Simulation summary

Within r²SCAN+rVV10 with HSE06 band edges, AlGaN<sub>2</sub>(100) (Pmc2<sub>1</sub>) [wurtzite (11-20)] on a Si<sub>3</sub>N<sub>4</sub>(10-10) (P31c) substrate is found to have a valence offset (film less substrate) of -0.812 eV and a conduction offset (film less substrate) of -2.57 eV.
Within r²SCAN+U, MnGaRhO<sub>6</sub> [P4<sub>2</sub>nm] is found to have a magnetisation of 0.13 T and a spin polarisation at Fermi level of 56 %.
HgAu<sub>2</sub>F<sub>8</sub> [P4/mcc] was studied in r²SCAN, where its energy of formation equals -1.3 eV/atom.
La<sub>2</sub>Pt<sub>6</sub>SnSi [Pmmn] was studied in r²SCAN, where its field gradient Vzz (Si) equals -2.01 ×10²¹ V/m² and its field gradient's asymmetry (Si) equals 0.32.
Within HSE06, Sr<sub>3</sub>Ge<sub>2</sub>O<sub>7</sub> [P2<sub>1</sub>/c] is found to have a calculated band gap of 5.3 eV.
Pb<sub>2</sub>InBr<sub>5</sub> [P2<sub>1</sub>/c] was studied in r²SCAN+rVV10 shifted to the HSE06 gap, where its onset of direct absorption at 1 per μm equals 3.27 eV, its calculated onset above band gap equals 0.19 eV, its onset of direct absorption at 10 per μm equals 3.53 eV, its direct absorption at 589 nm equals 0.00 per μm and its efficiency of an ideal solar cell 0.5 μm thick by direct absorption equals 2.4 %.
Se<sub>2</sub>IBr [C2/c] was studied in r²SCAN+rVV10, where its field gradient Vzz (Br) equals 82.6 ×10²¹ V/m², its field gradient's asymmetry (Br) equals 0.00, its quadrupole coupling size (Br) equals 617 MHz and its highest NQR line (Br) equals 308 MHz.
MgZr<sub>4</sub>S<sub>8</sub> [C2/m] was studied in r²SCAN, where its colour CIELAB (L*) equals 59, its colour CIELAB (a*) equals -7, its colour CIELAB (b*) equals -11 and its colour CIELAB (C*) equals 13.
Within r²SCAN, Er<sub>3</sub>Pt<sub>4</sub> [R-3] is found to have a states at Fermi level with spin-orbit coupling of 0.35 per eV per atom.
Within GGA-PBEsol, a neutral F vacancy (VF) in Fr<sub>2</sub>HgF<sub>6</sub> [Fm-3m] (36-atom cell, from the pure elements) is found to have a defect formation energy of 0.6 eV.
Mg<sub>2</sub>Rh<sub>12</sub>B<sub>7</sub> [P-6] was studied in r²SCAN, where its energy of formation equals -0.4 eV/atom.
ZnSnSb<sub>2</sub>(110) (I-42d) on a BiCuS<sub>2</sub>(100) (Pnma) substrate was studied in r²SCAN+rVV10 with HSE06 band edges, where its valence offset (film less substrate) equals 0.92 eV.